Computed values

Formula; Symmetry; Functional; Electronic specific heat coefficient C_el/T [mJ/(mol K²)]
VSi3C4; R3m; PBEsol+DMFT; 13.392
CaLaIrRuSn2; Pmm2; PBEsol+DMFT; 9.690